First-principles data

## Na₆PuO₆ (#148)
r2SCAN results
magnetic moment: 2.00 μB per formula unit

## EuZnSi (#194)
r2SCAN+SOC results
magnetic moment: 6.99 μB per formula unit

## NbIrSi (#62)
r2SCAN results
magnetic moment: 0.00 μB per formula unit

## ScNbNi2Pb2 (R3m)
r2SCAN results
magnetic moment: 0.00 μB per formula unit

## SrMn₂Te₃ (#164)
LDA (VWN) results
remark: not the ground state
magnetic moment: 9.77 μB per formula unit

## SrCaZn (#129)
r2SCAN results
magnetic moment: 0.00 μB per formula unit

## MnSb₂FeO₆ (#15)
r2SCAN results
remark: another spin order may be lower
magnetic moment: 1.0 μB per formula unit

## VPtTe₄ (#10)
r2SCAN results
remark: other calculations of this phase find no net moment
magnetic moment: 1.78 μB per formula unit

## La4Ti3O12 (R-3)
r2SCAN results
magnetic moment: 0.00 μB per formula unit

## γ′-Ni₃Al (#221)
LDA results
magnetic moment: 0.48 μB per formula unit

## Bi₂₄OsTe₂₃Se₂₄ (#8)
r2SCAN+rVV10 results
remark: the magnetic order is undecided
magnetic moment: 0.80 μB per formula unit

## Th₃Ni₃Sb₄ (#160)
r2SCAN results
magnetic moment: 0.00 μB per formula unit